{"compound": "tetragonal BiFeO3", "system": "uniaxial strain ∥ [100]: +3%", "observed": "unstrained BiFeO3 (R3c): density 8.31 g/cm³ (polycrystal, pycnometer)", "method": "r2SCAN+rVV10", "c [Å]": 4.630, "ρ_calc [g/cm^3]": 7.969, "mean distance to the closest neighbouring atom [Å]": 1.984, "minimum first-shell distance around Fe [Å]": 1.830, "distance from Fe to its farthest first-shell neighbor [Å]": 2.007, "average transverse strain [%]": -1.112}
{"compound": "Ag2 As1 Cu1 Te4", "space_group": "#82", "system": "-1% isotropic strain within the (110) plane", "method": "r2SCAN meta-GGA", "c [Å]": 11.77, "ρ_calc [g/cm^3]": 6.102, "mean distance to the closest neighbouring atom [Å]": 2.605, "minimum first-shell distance around As [Å]": 2.647, "distance from As to its farthest first-shell neighbor [Å]": 2.655, "lattice strain perpendicular to the (110) planes [%]": 1.019}
{"compound": "calomel (HgCl)", "observed": "a = 4.478, c = 10.91 Å (calomel, 299 K, X-ray diffraction), density 7.15 g/cm³ (calomel, tetragonal)", "method": "HSE06+D3", "c [Å]": 11.02, "ρ_calc [g/cm^3]": 6.797, "mean distance to the closest neighbouring atom [Å]": 2.425}
{"compound": "As2 Hf3 Sb2 Zr1", "space_group": "#164", "system": "+3% isotropic strain within the (10-10) plane", "method": "r2SCAN meta-GGA", "c [Å]": 27.17, "ρ_calc [g/cm^3]": 9.415, "mean distance to the closest neighbouring atom [Å]": 2.732, "minimum first-shell distance around Sb [Å]": 2.944, "distance from Sb to its farthest first-shell neighbor [Å]": 3.014, "lattice strain perpendicular to the (10-10) planes [%]": -2.736}
{"compound": "Ag1 Co4 Ru5", "space_group": "#123", "system": "uniaxial strain ∥ [100]: +2%", "method": "DFT (PBEsol)", "c [Å]": 18.29, "ρ_calc [g/cm^3]": 11.26, "mean distance to the closest neighbouring atom [Å]": 2.523, "minimum first-shell distance around Ag [Å]": 2.588, "distance from Ag to its farthest first-shell neighbor [Å]": 2.865, "average transverse strain [%]": -0.606}